DFT results

SiGe [Pmm2, No. 25]; r²SCAN+rVV10; calculated largest gap near EF: 0.628 eV; calculated energy separation between the highest filled and lowest empty states: 0.628 eV [lab value: Si0.5Ge0.5 (alloy, amorphous): optical gap 1.43 eV (film, hydrogenated a-Si,Ge:H, about 50 at.% Ge, magnetron sputtered, Tauc plot)]
Rb₂VCl₃F [Immm, No. 71], uniaxially strained by +2.4% along [001], zero transverse strain; r2SCAN (remark: not the ground state); frequency of the lowest Γ-point optical mode (negative values denote imaginary frequencies): 48.02 cm^-1
InAl₂AsBi₂ [P3m1, No. 156]; HSE06; E_form: -0.1 eV/atom
GeS(100) [Pnma]/WSe₂(0001) [P6₃/mmc] junction; r²SCAN+rVV10; work of separation W_sep: 0.382 J/m²; minimum distance across the interface d_min: 3.38 Å; interface dipole (ID): 0.0452 eV
PtCu₄Zn₃ [Pmma, No. 51]; r2SCAN; imaginary dielectric function ε2 (interband only) at 3 eV: 7.8; imaginary dielectric function ε2 (interband only) at 5 eV: 7.2
Tl₂SeI₄ [I4/mmm, No. 139]; PBEsol; effective mass of electrons: 0.39 mₑ
Cs₂Cu₂USe₄ [C2/m, No. 12]; r²SCAN+rVV10; me* along b: 3.9 mₑ; mn* at 6° to the bc-plane normal: 26 mₑ
Mg2ScCr3Se8 [R-3m], at 300 K; r2SCAN; κL ∥ a (within one 100 nm grain): 4.2 W m⁻¹ K⁻¹; b-axis lattice thermal conductivity of a single 100 nm grain: 4.2 W m⁻¹ K⁻¹; c-axis lattice thermal conductivity of a single 100 nm grain: 4.5 W m⁻¹ K⁻¹
Ca2Sb2O7 [Fd-3m]; r2SCAN; maximum phonon wavenumber: 830 cm^-1; ⟨ωph⟩: 373 cm^-1; first-moment Debye temperature: 715 K; largest gap in the vibrational density of states (VDOS): 61 cm^-1; zero-point energy: 69.3 meV/atom; specific heat capacity at constant volume cV (T = 298 K): 0.475 J g⁻¹ K⁻¹
Ca₂PdPt₃Sn₄ [P-4m2, No. 115]; r2SCAN; plasma frequency: 4.78 eV; √⟨v_F²⟩: 6.87 ×10⁵ m/s; interconnect figure of merit ρλ: 15.2 ×10⁻¹⁶ Ω m²; minimum unscreened plasma frequency: 3.21 eV; highest plasma frequency ωp in any direction: 5.39 eV; resistivity scaling figure of merit ρλ for the best axis: 11.5 ×10⁻¹⁶ Ω m²
La₈NiIr₅ [I-4, No. 82]; r2SCAN; principal component of the electric field gradient at the nickel site: -6.58 ×10²¹ V/m²; electric field gradient asymmetry η at the nickel nucleus: 0.00; size of the Ni NMR quadrupolar coupling CQ: 25.8 MHz; highest pure quadrupole resonance frequency of nickel: 12.9 MHz
TlBa₂InO₅ [Ima2, No. 46]; HSE06; calculated direct gap Eg^dir: 1.42 eV; calculated Eg (with SOC): 1.44 eV; calculated min. direct gap (incl. SOC): 1.44 eV
MgTiW(PO₄)₃ [Cc, No. 9]; r²SCAN+U; per-axis rms displacement of Mg atoms from equilibrium at 298 K: 0.097 Å; per-axis rms displacement of Ti atoms from equilibrium at 298 K: 0.072 Å; per-axis rms displacement of W atoms from equilibrium at 298 K: 0.063 Å; per-axis rms displacement of P atoms from equilibrium at 298 K: 0.069 Å; per-axis rms displacement of O atoms from equilibrium at 298 K: 0.099 Å
NaFeVSe₃ [P2₁/m, No. 11]; r2SCAN; principal component of the electric field gradient at the vanadium site: -4.84 ×10²¹ V/m²; electric field gradient asymmetry η at the vanadium nucleus: 0.41; size of the V NMR quadrupolar coupling CQ: 6.08 MHz; highest pure quadrupole resonance frequency of vanadium: 1.28 MHz
Tl4O4Cl2IBr [Fmm2]; rVV10; arithmetic mean of the Voigt and Reuss shear moduli: 13.72 GPa; VRH-averaged elastic modulus E: 36.00 GPa; maximum zone-centre vibrational frequency of the computational cell: 514.0 cm^-1; mixing energy relative to Tl₂O₂ClBr and Tl₂O₂ClI in the Pmm2 structure: -2.518 meV/atom; ν_VRH: 0.312
Cs₃RbAuI₂Cl [Pm, No. 6]; HSE06+BSE; binding energy of the lowest Q = 0 exciton: 1.433 eV
La₂PdAu₃ [Pmm2, No. 25]; r2SCAN; energy width ΔE of the hyperbolic window: 0.00 eV; average interband ε₂ between 800 and 2500 nm: 27
MgCdS2 [I-42d]; r2SCAN (remark: signs depend on the cell's orientation); second-order nonlinear coefficient d14: 6.65 pm/V
Hf₃CuZn₃ [Imm2, No. 44]; r2SCAN; plasma frequency: 3.78 eV; √⟨v_F²⟩: 3.51 ×10⁵ m/s; interconnect figure of merit ρλ: 12.7 ×10⁻¹⁶ Ω m²; minimum unscreened plasma frequency: 2.62 eV; highest plasma frequency ωp in any direction: 4.66 eV; resistivity scaling figure of merit ρλ for the best axis: 8.62 ×10⁻¹⁶ Ω m²
Sc₂GeS [R-3m, No. 166]; r²SCAN with the coupling to phonons; Sommerfeld coefficient γ (r2SCAN, SOC-corrected where applicable): 2.18 mJ/(mol K²)
Ta2PtC [R-3m]; r2SCAN; PDOS(EF) of tantalum 5d orbitals per eV per atom of Ta: 0.65; PDOS(EF) of platinum 5d orbitals per eV per atom of Pt: 0.69; PDOS(EF) of carbon 2p orbitals per eV per atom of C: 0.080
Sr₂Ge(100) [Pnma]/InBO₃(10-11) [R-3c] heterostructure; r²SCAN+rVV10 with HSE06 band edges; band offset VBM(film) − VBM(substrate): 4.03 eV; band offset CBM(film) − CBM(substrate): 0.0537 eV
LaYZn₂As₂O₂ [P4mm, No. 99], C_As, 1b position, fractional coordinates 0.5, 0.5, 0.8, optimal growth conditions for forming the defect; r²SCAN with HSE06 band edges; defect formation energy at mid-gap: 2.81 eV
CuGaSe₂ [P3m1, No. 156]; LDA; D(E) averaged from about 0.2 eV below to about 0.2 eV above EF: 0.182 states/eV per atom; ⟨vF⟩: 2.761 10⁵ m/s